DFT results

With MACE-MPA-0 (machine-learned potential), we obtain for In₃Al₂As₅ in R3m a unit cell volume (hexagonal axes) of 809.1 Å³ and a number of atoms in the cell of 30.
With DFT (LDA), we obtain for VSi in Cmmm a unit cell volume of 49.43 Å³ and a number of formula units Z of 2.
With SevenNet-l3i5 (machine-learned potential), we obtain for Ag3LaZr2 in P4/mmm a unit cell volume of 137.2 Å³ and a number of atoms in the cell of 6.
With DFT (r2SCAN), we obtain for Ba₂₄Zr₅MoO₃₆ in P3̄ a unit cell volume (Z = 1) of 1207 Å³ and a volume per atom of 18.29 Å³.
With DFT (r2SCAN), we obtain for Chevrel phase LuMo₆S₈ a unit cell volume (hexagonal axes) of 809.1 Å³ and a number of atoms in the cell of 45.
With r²SCAN-L, we obtain for D022 VAl₃ a unit cell volume (8 atoms) of 114.6 Å³.
Calculations on Ti2Ni3Si in P63/mmc with DFT (r2SCAN) yield a unit cell volume of 148.6 Å³ and a number of formula units Z of 2.
Calculations on IrNiSn₄ in P4/mmm with MACE-MPA-0 (machine-learned potential) yield a unit cell volume of 128.0 Å³ and a number of formula units Z of 1.
Calculations on Mn₂SnO₄ in Cmmm with r²SCAN+U yield a unit cell volume (Z = 2) of 179.9 Å³.
Calculations on AsS₂BrF₆ in P1 with r²SCAN+D4 yield a unit cell volume (Z = 1) of 169.6 Å³.
With DFT (r2SCAN), we obtain for IrBiSe in P2₁3 a unit cell volume (12 atoms) of 255.9 Å³.
With SevenNet-l3i5 (machine-learned potential), we obtain for MgZnO2 in Cm a unit cell volume of 296.0 Å³ and a number of formula units Z of 6.
Calculations on LaScIn4 in P6/mmm with hybrid DFT (HSE06) yield a unit cell volume of 153.2 Å³, a number of formula units Z of 1 and a volume per atom of 25.53 Å³.
With DFT (r2SCAN), we obtain for ZnMnO₃ in R3c a unit cell volume (hexagonal axes, 30 atoms) of 282.6 Å³.
Calculations on CaInO₆I in P312 with GAM yield a unit cell volume of 127.4 Å³ and a number of formula units Z of 1.
Calculations on sphalerite-type CdTe with DFT (r2SCAN) yield a unit cell volume (Z = 4) of 282.0 Å³.
With DFT (r2SCAN), we obtain for HfTiGeSi₃ in C2 a unit cell volume of 185.7 Å³, a number of atoms in the cell of 12 and a volume per atom of 15.47 Å³.
Calculations on Cu₂MgSiS₄ in I4̄2m with HSE06+D3 yield a unit cell volume of 289.8 Å³ and a number of formula units Z of 2.
Calculations on LiOsO₃ in R3̄ with DFT (r2SCAN) yield a unit cell volume (hexagonal axes) of 324.6 Å³ and a number of formula units Z of 6.
With DFT (r2SCAN), we obtain for CsSnTeS₂ in P1 a unit cell volume (Z = 2) of 372.3 Å³.
With DFT (r2SCAN), we obtain for β-Mg₂Si a unit cell volume of 253.4 Å³ and a number of atoms in the cell of 12.
Calculations on Cu8Ga7ZrO16 in P1 with DFT (r2SCAN) yield a unit cell volume of 385.0 Å³, a number of atoms in the cell of 32 and a volume per atom of 12.03 Å³.
With DFT (r2SCAN), we obtain for YNiPdSi2 in I-4m2 a unit cell volume (10 atoms) of 159.3 Å³.
Calculations on IrNiSi₂ in Pmm2 with rSCAN yield a unit cell volume (12 atoms) of 150.6 Å³.